crystal & symmetry & case & functional & longest Sb bond length in the first coordination shell [Å] & perpendicular strain ε⊥ along the (001) normal [%] \\
\hline
ordered In₀.₅Ga₀.₅P₀.₅Sb₀.₅ & #17 & (001) plane strained biaxially by +1% & r2SCAN & 2.765 & -0.946 \\